DFT results

[DFT (r2SCAN)] trigonal Nb₄V₂Mo₃ [P3̄m1]: C11 = 269 GPa, C12 = 147 GPa, C13 = 154 GPa, C33 = 250 GPa, C44 = 81.0 GPa, C14 = 26.9 GPa
[DFT (r2SCAN)] rhombohedral CaPuO₄ [R3̄m]: net spin moment = 0.33 μB/atom
[DFT (r2SCAN)] cubic MgRuRhSb [F4̄3m] (remark: metallic, and in good metals electrons carry most of the heat): bulk/shear modulus ratio = 2.07, v_l = 5.53 km/s, sound velocity v_T (shear mode) = 3.00 km/s, average elastic wave velocity v_m = 3.35 km/s, T_Debye = 400 K, minimum lattice contribution to the thermal conductivity = 1.0 W m⁻¹ K⁻¹
[DFT (r2SCAN)] tetragonal gallium arsenate [I4̄]: hole effective mass m_h* harmonically averaged over directions = 3.524 m0